We ran r2SCAN with HSE06 band edges on an O monovacancy (VO) in Co2CaO4 in Pnma, no. 62 (Wyckoff 4c, x = 0.08, y = 0.25, z = 0.57) and found that its (+1/0) charge transition level above the VBM is 1.77 eV, its (+1/0) charge transition level below the CBM is 1.78 eV, its (0/−1) charge transition level above the VBM is 2.29 eV and its (0/−1) charge transition level below the CBM is 1.27 eV. When interstitial F (F_i) in TiAg2F6 in P42/mnm, no. 136 is calculated with HSE06 (remark: further charges may be stable), the (0/−1) charge transition level above the VBM is 0.83 eV and the (0/−1) charge transition level below the CBM is 3.39 eV. When a F substitutional on O (FO) in Cs2C2O4 in P21/c, no. 14 (Wyckoff 4e, x = 0.5, y = 0.15, z = 0.77) is calculated with HSE06 (remark: further charges may be stable), the (+1/0) charge transition level above the VBM is 2.76 eV, the (+1/0) charge transition level below the CBM is 3.16 eV, the (0/−1) charge transition level above the VBM is 3.80 eV and the (0/−1) charge transition level below the CBM is 2.12 eV. When a Te monovacancy (VTe) in SbAsTeSe2 in R3m, no. 160 is calculated with r2SCAN+rVV10 with HSE06 band edges (remark: further charges may be stable), the (+2/0) charge transition level above the VBM is 0.40 eV and the (+2/0) charge transition level below the CBM is 0.08 eV. We ran r2SCAN with HSE06 band edges on a Li substitutional on Zn (LiZn) in ZnCa2O3 in Cmc21, no. 36 and found that its (0/−1) charge transition level above the VBM is 1.24 eV and its (0/−1) charge transition level below the CBM is 2.83 eV. When an Al–vacancy defect pair (AlLa–VLa) in hexagonal La2O3 in P-3m1, no. 164 is calculated with PBE0 (remark: the host may rearrange around Al_La–v_La(-1); Al_La–v_La can rearrange into a lower defect), the (−1/−3) charge transition level above the VBM is 1.99 eV. We ran r2SCAN with HSE06 band edges on a Nb substitutional on Zr (NbZr) in ordered Hf0.25Zr0.75O2 in P1, no. 1 (1a (0.53, 1.0, 0.5)) and found that its (0/−1) charge transition level above the VBM is 4.23 eV. We ran r2SCAN with HSE06 band edges on the H interstitial (H_i) in monoclinic NbAlO4 in C2/m, no. 12 and found that its (+1/0) charge transition level above the VBM is 3.91 eV and its (+1/0) charge transition level below the CBM is 1.20 eV. We ran r2SCAN+rVV10 with HSE06 band edges on a Cl substitutional on Se (ClSe) in InSiSe3 in C2/m, no. 12 (on the 4i (0.31, 0, 0.39) site) and found that its (+1/−1) charge transition level above the VBM is 1.06 eV and its (+1/−1) charge transition level below the CBM is 0.19 eV. We ran r2SCAN+rVV10 with HSE06 band edges on Se on Mo's site in W7MoSe16 in P-6m2 and found that its (+1/0) charge transition level above the VBM is 0.08 eV, its (+1/0) charge transition level below the CBM is 1.41 eV, its (0/−1) charge transition level above the VBM is 0.88 eV, its (0/−1) charge transition level below the CBM is 0.60 eV, its (−1/−2) charge transition level above the VBM is 1.35 eV and its (−1/−2) charge transition level below the CBM is 0.13 eV. We ran HSE06 on an Al substitutional on Zn (AlZn) in ordered Cd0.5Zn0.5Te in I-42d, no. 122 and found that its (+1/0) charge transition level above the VBM is 1.86 eV and its (+1/0) charge transition level below the CBM is 0.01 eV. When a Li substitutional on Mg (LiMg) in post-perovskite MgGeO3 in Cmcm, no. 63 is calculated with r2SCAN with HSE06 band edges (remark: further charges may be stable), the (0/−1) charge transition level above the VBM is 1.34 eV and the (0/−1) charge transition level below the CBM is 3.39 eV.